Simulation summary

r2SCAN predicts that tetragonal MnZr8 in I4/mmm, tetragonal has a number of interstitial electrons per formula unit of 0.20.
r2SCAN gives ilmenite-type ZnSiO3 in R-3 an elastic modulus c11 of 456 GPa, an elastic modulus c12 of 170 GPa, an elastic modulus c13 of 99.6 GPa, an elastic modulus c33 of 328 GPa, an elastic modulus c44 of 32.9 GPa and an elastic modulus c14 of 23.6 GPa.
vdW-DF2 gives the (001) surface plane of tetragonal TaLaO4 in I41/a, tetragonal (film 11.5 angstroms in thickness) a surface electron affinity (EA) of 3.1 eV.
r2SCAN with HSE06 band edges predicts that Li vacancy in Li3BN2 in P21/c (site 4e at 0.25 0.51 0.12) (remark: further charges may be stable) has an acceptor ionization energy (0/-) of 0.91 eV and a (0/-) charge transition level below the CBM of 3.80 eV.
r2SCAN gives triclinic SnInAg in P1, triclinic a hyperbolic spectral bandwidth Δ(ħω) of 0.00 eV and a mean ε2 over 800–2500 nm (interband only, no Drude term) of 69.
r2SCAN+rVV10 predicts that chalcopyrite InAgSe2 has a percent change in lattice parameter a per 1% change in volume of 0.31 and a % change in c per 1% change in cell volume of 0.38.
r2SCAN+rVV10 gives tetragonal Bi2Ca2Ra2S in I4/mmm, tetragonal a 6s-projected electron count per Bi site in the occupied bands of 1.9, a barycentre of the filled part of the Bi 6s band referenced to the valence band edge E_v of -9.57 eV, a 6p-projected electron count per Bi site in the occupied bands of 4.9, a barycentre of the filled part of the Bi 6p band referenced to the valence band edge E_v of -1.07 eV, a 3p-projected electron count per S site in the occupied bands of 5.4 and a barycentre of the filled part of the S 3p band referenced to the valence band edge E_v of -3.68 eV.
r2SCAN+rVV10 gives C10H18N2O6 in P21 an effective mass of holes in the b direction of 13 m0.